{"formula": "BaCu2Ga2", "sg": "I4/mmm, no. 139", "xc": "r2SCAN", "interband imaginary permittivity ε″ at 3 eV": 7.1, "interband imaginary permittivity ε″ at 5 eV": 5.3}
{"formula": "NbRh2Sb2Y", "sg": "Pmn21, no. 31", "case": "holes in the valence band", "xc": "r2SCAN with spin–orbit coupling", "remark": "The undoped crystal's own electrons and holes change the coefficient by 10 μV/K or more up to 10¹⁸ per cm³ at 600 K and up to 10¹⁹ at 900 K, and the second set's often at heavier doping and lower temperature too. Those values hang on the gap, and on giving electrons and holes the same relaxation time. HSE06 gives these bands a gap of 1.07 eV", "peak thermoelectric power factor per relaxation time at 300 K [×10¹⁰ W/(m K² s)]": 5.7, "peak thermoelectric power factor per relaxation time at 600 K [×10¹⁰ W/(m K² s)]": 18, "peak thermoelectric power factor per relaxation time at 900 K [×10¹⁰ W/(m K² s)]": 33}
{"formula": "Mg14ZnMnO16", "sg": "P4/mmm", "xc": "r2SCAN+U", "abs(C_Q) for Mn [MHz]": 15.1, "frequency of the uppermost Mn NQR line [MHz]": 4.52}
{"formula": "C13H10AgF3N4O3S", "sg": "P-1, no. 2", "xc": "r2SCAN+rVV10", "effective electron mass m*_e (∥ [1−1−1]) [mₑ]": 0.45, "m_e* at 15° from [11−1] [mₑ]": 6.3}
{"formula": "CaCuO6Pt2", "sg": "Cmmm, no. 65", "xc": "r2SCAN+U", "V/N [Å³/atom]": 11.6}
{"formula": "CrFe3Rh4", "sg": "P4/mmm, no. 123", "xc": "r2SCAN", "magnetic polarization J [T]": 1.44, "spin polarization at the Fermi level [%]": -23}
{"formula": "Sr2Pt4AuGe3", "sg": "P-4m2", "xc": "r2SCAN", "Bader volume averaged over Sr sites [Å3]": 17.7, "Bader volume averaged over Pt sites [Å3]": 24.0, "Bader volume averaged over Au sites [Å3]": 21.4, "Bader volume averaged over Ge sites [Å3]": 16.4}
{"formula": "glassy Sb45Se55", "xc": "r2SCAN+rVV10", "remark": "a learned potential made the glass", "density [g/cc]": 5.27}
{"formula": "Fr2GeSe3", "sg": "C2/m, no. 12", "xc": "r2SCAN+rVV10", "ΔE_hull [meV/atom]": 0.0, "density [g/cc]": 5.42, "formation enthalpy with spin-orbit coupling [eV/atom]": -1.029}
{"formula": "NaO12Pu3Rb4", "sg": "C2/m, no. 12", "xc": "r2SCAN+U", "shortest Pu–O bond length [Å]": 1.84, "shortest Na–O bond length [Å]": 2.45, "shortest Rb–O bond length [Å]": 3.05}
{"formula": "CuPdSbS3", "sg": "P212121", "xc": "Boltzmann equation in r2SCAN+rVV10", "fraction of the phonon thermal conductivity carried by interband tunneling at 300 K (r2SCAN BTE) [%]": 4.52, "κ_L,max/κ_L,min at 300 K (r2SCAN, BTE)": 1.59, "r2SCAN BTE phonon thermal conductivity κ_ph in the direction of poorest heat conduction at 300 K [W/(m·K)]": 2.59, "mean relative spectral width of the phonon modes at 300 K from Boltzmann transport theory at the r²SCAN level [%]": 1.38, "mean κ_lat at T = 300 K obtained by solving the phonon Boltzmann equation with r2SCAN force constants [W/(m·K)]": 3.10}
{"formula": "C2Ti3", "sg": "Fddd, no. 70", "xc": "r2SCAN", "shortest Ti–C bond length [Å]": 2.09}
{"formula": "Ta3Zn", "sg": "P4/mmm, no. 123", "xc": "r2SCAN", "electronic density of states at the Fermi level N(E_F) [per eV per atom]": 0.78}
{"formula": "MoN3Y", "sg": "P21/m, no. 11", "case": "300 K", "xc": "r2SCAN", "lattice thermal conductivity (k_L) [W/(m·K)]": 15, "isotopically pure lattice thermal conductivity [W/(m·K)]": 15, "lattice thermal conductivity at a grain size of 100 nm [W/(m·K)]": 8.3, "thermal diffusivity α (lattice only) [mm²/s]": 7.4, "isochoric heat capacity Cv [MJ/(m³ K)]": 1.98, "specific-heat-weighted anharmonic phonon linewidth in percent of frequency": 1.3}
{"formula": "gamma-O2Se", "sg": "Pmc21, no. 26", "case": "conduction-band electrons", "xc": "r2SCAN with spin–orbit coupling", "thermopower at 300 K for a doping level of 1e+18 cm⁻³ [μV K⁻¹]": -580, "thermopower at 300 K for a doping level of 1e+19 cm⁻³ [μV K⁻¹]": -382, "thermopower at 300 K for a doping level of 1e+20 cm⁻³ [μV K⁻¹]": -188, "thermopower at 300 K for a doping level of 1e+21 cm⁻³ [μV K⁻¹]": -51}
{"formula": "Na2H2P2O6·6H2O", "sg": "C2/c, no. 15", "xc": "r2SCAN+rVV10", "b-axis electron effective mass [mₑ]": 0.70, "m_e* (⊥ bc) [mₑ]": 0.73, "electron effective mass along the c axis [mₑ]": 1.1}
{"formula": "InHF2", "sg": "Pnma", "xc": "G0W0 with spin-orbit coupling", "theoretical VBM–CBM gap [eV]": 4.70}
{"formula": "Zn2SiO4", "sg": "I-42d", "case": "interstitial Zn", "xc": "r2SCAN with HSE06 band edges", "remark": "further charges may be stable", "no-phonon line energy for hole trapping by the defect in charge state +1 [eV]": 3.84, "structural relaxation energy after a defect of charge +1 captures a hole [eV]": 1.18, "average phonon energy for hole capture in charge state +1 [meV]": 56, "HR factor S, lower limit (h⁺ capture, charge state +1)": 21.0, "peak emission energy E_em for hole capture at charge +1 (if radiative) [eV]": 2.66}
{"formula": "C24H30N2O6", "sg": "P1, no. 1", "xc": "r2SCAN+rVV10", "⟨q_Bader⟩(C) [e]": 0.30, "⟨q_Bader⟩(H) [e]": 0.08, "⟨q_Bader⟩(O) [e]": -1.20, "⟨q_Bader⟩(N) [e]": -1.28}
{"formula": "AgGa5Te8", "sg": "C2", "case": "electrons", "xc": "r2SCAN with spin–orbit coupling", "remark": "The undoped crystal's own electrons and holes change the coefficient by 10 μV/K or more up to 10¹⁹ per cm³ at 600 K and up to 10¹⁹ at 900 K, and the second set's often at heavier doping and lower temperature too. Those values hang on the gap, and on giving electrons and holes the same relaxation time. r2SCAN usually makes a gap too narrow. HSE06 gives these bands a gap of 0.56 eV", "peak τ-scaled power factor σS²/τ at 300 K under the constraint abs(S) ≥ 100 μV K⁻¹ [×10¹⁰ W/(m K² s)]": 2.4}
{"formula": "Ca2MgAg3Zn4", "sg": "P-4m2", "xc": "r2SCAN", "abs(C_Q) for Mg [MHz]": 1.71, "frequency of the uppermost Mg NQR line [MHz]": 0.514}
{"formula": "BeCu2GeS4", "sg": "I-42m, no. 121", "xc": "r2SCAN", "magnetization M [Bohr magnetons per atom]": 0.00}
{"formula": "Co2GaY3", "sg": "P4/mmm, no. 123", "xc": "r2SCAN", "Bader volume averaged over Y sites [Å3]": 16.3, "Bader volume averaged over Co sites [Å3]": 24.2, "Bader volume averaged over Ga sites [Å3]": 27.5}
{"formula": "NiPd2Sc3", "sg": "P4/mmm, no. 123", "xc": "LDA", "electronic density of states near the Fermi level (within about 0.2 eV) [states/eV per atom]": 0.656}